DFT results

MACE-MPA-0 (machine-learned potential) gives CdHg2S3 in Imm2, orthorhombic (remark: without LO-TO splitting) a top zone-centre optical mode of 254 1/cm.
r2SCAN+rVV10 gives the C_B defect in Sr2Pt6BSb in R-3m, rhombohedral (site fraction 1/4) a substitution energy E_sub of 1.89 eV.